LaRh3Si2 in P6/mmm, hexagonal was studied in GGA-PBE, where its conventional cell volume (6 atoms) equals 101.1 Å³ and its volume per atom equals 16.85 Å³.
LiCuGa2Se4 in I-4, tetragonal was studied in HSEsol, where its conventional cell volume (16 atoms) equals 350.7 Å³.